TiCaO3 (R-3) was studied in HSE06, where its computed direct gap E_g^dir equals 5.43 eV. In experiments on TiCaO3 (orthorhombic perovskite, Pnma), the smallest direct gap is 3.5 eV (Gamma-Gamma, approximate).
FeMnTaSi (F-43m) was studied in HSE06, where its computed direct gap E_g^dir equals 1.74 eV, its computed band gap including spin-orbit coupling equals 1.20 eV and its computed min. direct gap (incl. SOC) equals 1.57 eV.